{"compound": "B2 ScCu", "space_group": "Pm-3m", "method": "r2SCAN", "bare conduction-electron plasma energy E_p [eV]": 5.55, "lowest volume plasmon energy E_p [eV]": 13.04, "−ε_1/ε_2 at 633 nm": 0.40, "solar-weighted absorptance of an optically thick sample [%]": 40, "luminous transmittance T_lum for a 10 nm thin film [%]": 54, "average interband ε₂ between 800 and 2500 nm": 22}
{"compound": "V3Mn2", "space_group": "No. 123", "method": "r2SCAN", "bare conduction-electron plasma energy E_p [eV]": 4.02, "lowest bare plasma energy over all polarisations [eV]": 2.88, "lowest volume plasmon energy E_p [eV]": 10.31, "solar-weighted absorptance of an optically thick sample [%]": 42, "luminous transmittance T_lum for a 10 nm thin film [%]": 21, "width of the hyperbolic region [eV]": 0.00}
{"compound": "CoPtZnAl", "space_group": "No. 216", "method": "r2SCAN", "bare conduction-electron plasma energy E_p [eV]": 4.30, "lowest volume plasmon energy E_p [eV]": 19.66, "−ε_1/ε_2 at 633 nm": 0.46, "solar-weighted absorptance of an optically thick sample [%]": 38, "luminous transmittance T_lum for a 10 nm thin film [%]": 23, "average interband ε₂ between 800 and 2500 nm": 35}
{"compound": "Ca2Pt4Ge3Bi", "space_group": "No. 115", "method": "r2SCAN", "bare conduction-electron plasma energy E_p [eV]": 4.95, "lowest bare plasma energy over all polarisations [eV]": 3.50, "lowest volume plasmon energy E_p [eV]": 14.12, "−ε_1/ε_2 at 633 nm": 0.68, "solar-weighted absorptance of an optically thick sample [%]": 37, "luminous transmittance T_lum for a 10 nm thin film [%]": 39}
{"compound": "Co4Pt", "space_group": "No. 87", "method": "r2SCAN", "bare conduction-electron plasma energy E_p [eV]": 6.28, "−ε_1/ε_2 at 633 nm": 0.46, "solar-weighted absorptance of an optically thick sample [%]": 29, "luminous transmittance T_lum for a 10 nm thin film [%]": 20, "width of the hyperbolic region [eV]": 0.00, "average interband ε₂ between 800 and 2500 nm": 47}
{"compound": "ScMg3Au12", "space_group": "No. 123", "method": "r2SCAN", "bare conduction-electron plasma energy E_p [eV]": 6.14, "lowest bare plasma energy over all polarisations [eV]": 4.92, "−ε_1/ε_2 at 633 nm": 1.4, "solar-weighted absorptance of an optically thick sample [%]": 25, "luminous transmittance T_lum for a 10 nm thin film [%]": 40, "width of the hyperbolic region [eV]": 0.00}
{"compound": "Ca2NiPt3Al4", "space_group": "P-4m2", "method": "r2SCAN", "bare conduction-electron plasma energy E_p [eV]": 4.36, "lowest bare plasma energy over all polarisations [eV]": 3.53, "lowest volume plasmon energy E_p [eV]": 14.52, "−ε_1/ε_2 at 633 nm": 0.79, "solar-weighted absorptance of an optically thick sample [%]": 30, "luminous transmittance T_lum for a 10 nm thin film [%]": 31}
{"compound": "Ca2MgPt3", "space_group": "No. 166", "method": "r2SCAN", "bare conduction-electron plasma energy E_p [eV]": 4.29, "lowest bare plasma energy over all polarisations [eV]": 4.02, "lowest volume plasmon energy E_p [eV]": 9.02, "−ε_1/ε_2 at 633 nm": 0.07, "solar-weighted absorptance of an optically thick sample [%]": 40}
{"compound": "BaInSi", "space_group": "No. 74", "method": "r2SCAN", "bare conduction-electron plasma energy E_p [eV]": 3.79, "lowest bare plasma energy over all polarisations [eV]": 2.79, "lowest volume plasmon energy E_p [eV]": 11.02, "solar-weighted absorptance of an optically thick sample [%]": 49, "luminous transmittance T_lum for a 10 nm thin film [%]": 37, "width of the hyperbolic region [eV]": 0.00}
{"compound": "Sc2NiGe2", "space_group": "No. 127", "method": "r2SCAN", "bare conduction-electron plasma energy E_p [eV]": 2.36, "lowest bare plasma energy over all polarisations [eV]": 2.21, "lowest volume plasmon energy E_p [eV]": 16.36, "solar-weighted absorptance of an optically thick sample [%]": 49, "luminous transmittance T_lum for a 10 nm thin film [%]": 21, "width of the hyperbolic region [eV]": 0.00}
{"compound": "Zr2OsSi2", "space_group": "No. 127", "method": "r2SCAN", "bare conduction-electron plasma energy E_p [eV]": 1.96, "lowest bare plasma energy over all polarisations [eV]": 1.84, "lowest volume plasmon energy E_p [eV]": 19.24, "solar-weighted absorptance of an optically thick sample [%]": 48, "luminous transmittance T_lum for a 10 nm thin film [%]": 21, "width of the hyperbolic region [eV]": 0.00}
{"compound": "Pd6ZnAs", "space_group": "No. 123", "method": "r2SCAN", "bare conduction-electron plasma energy E_p [eV]": 3.84, "lowest bare plasma energy over all polarisations [eV]": 3.78, "−ε_1/ε_2 at 633 nm": 0.20, "solar-weighted absorptance of an optically thick sample [%]": 35, "luminous transmittance T_lum for a 10 nm thin film [%]": 14, "width of the hyperbolic region [eV]": 0.00}
{"compound": "PrCuGa3", "space_group": "I4mm", "method": "r2SCAN", "bare conduction-electron plasma energy E_p [eV]": 4.92, "lowest bare plasma energy over all polarisations [eV]": 4.23, "lowest volume plasmon energy E_p [eV]": 13.75, "−ε_1/ε_2 at 633 nm": 0.04, "solar-weighted absorptance of an optically thick sample [%]": 38, "luminous transmittance T_lum for a 10 nm thin film [%]": 17}
{"compound": "Sr2Ca3Rh2", "space_group": "No. 12", "method": "r2SCAN", "bare conduction-electron plasma energy E_p [eV]": 3.02, "lowest bare plasma energy over all polarisations [eV]": 2.80, "lowest volume plasmon energy E_p [eV]": 5.95, "−ε_1/ε_2 at 633 nm": 0.18, "solar-weighted absorptance of an optically thick sample [%]": 46, "luminous transmittance T_lum for a 10 nm thin film [%]": 35}
{"compound": "TiS", "space_group": "P63/mmc", "method": "r2SCAN", "bare conduction-electron plasma energy E_p [eV]": 3.38, "−ε_1/ε_2 at 633 nm": 0.22, "solar-weighted absorptance of an optically thick sample [%]": 41, "luminous transmittance T_lum for a 10 nm thin film [%]": 28, "average interband ε₂ between 800 and 2500 nm": 40}
{"compound": "LaMg8", "space_group": "No. 139", "method": "r2SCAN", "bare conduction-electron plasma energy E_p [eV]": 4.07, "lowest bare plasma energy over all polarisations [eV]": 3.47, "lowest volume plasmon energy E_p [eV]": 10.84, "−ε_1/ε_2 at 633 nm": 0.94, "solar-weighted absorptance of an optically thick sample [%]": 25, "luminous transmittance T_lum for a 10 nm thin film [%]": 21}